Simulation summary

SrCa2S3 (space group P-3m1, no. 164) was studied in r2SCAN, where its unit cell volume (Z = 1) equals 147.8 Å³.
Within PET-OMat-S (machine-learned potential), kesterite Cu2CdGeS4 is found to have a unit cell volume (Z = 2) of 325.7 Å³ and a volume per atom of 20.36 Å³.
Within r2SCAN, Tb5Ru2Te2 (space group Cmcm, no. 63) is found to have a unit cell volume of 937.4 Å³, a number of atoms in the cell of 36 and a volume per atom of 26.04 Å³.
Within r2SCAN, YNi3Si2 (space group Imma) is found to have a unit cell volume of 330.0 Å³, a number of formula units Z of 4 and a volume per atom of 13.75 Å³.
Within optB88-vdW, NaBaSF (space group P4/nmm) is found to have a unit cell volume of 181.0 Å³ and a number of formula units Z of 2.
Within GFN1-xTB (tight binding), NbSi4C3Ge2 (space group P3m1, no. 156) is found to have a unit cell volume of 145.3 Å³ and a number of formula units Z of 1.
Lu3NiPd2Pb3 (space group P-6, no. 174) was studied in PBEsol, where its unit cell volume equals 186.6 Å³, its number of atoms in the cell equals 9 and its volume per atom equals 20.73 Å³.
Within r2SCAN, PdGe2 (space group Pnnm, no. 58) is found to have a unit cell volume of 105.5 Å³ and a number of formula units Z of 2.
HfAlSe (space group P4/nmm, no. 129) was studied in r2SCAN, where its unit cell volume (Z = 2) equals 116.0 Å³.
CoAgAl6 (space group R-3, no. 148) was studied in HISS+SOC, where its unit cell volume (hexagonal axes, Z = 3) equals 437.8 Å³.
Within r2SCAN, RbCr3O5 (space group C2/m, no. 12) is found to have a unit cell volume (Z = 4) of 418.7 Å³.
Within SCAN, KNaSe (space group F-43m, no. 216) is found to have a unit cell volume of 382.3 Å³ and a number of atoms in the cell of 12.